Simulation summary

Ge3Si (R3m), +2% biaxial strain in the (0001) plane
functional: r²SCAN
strain normal to the (0001) plane: -0.633 %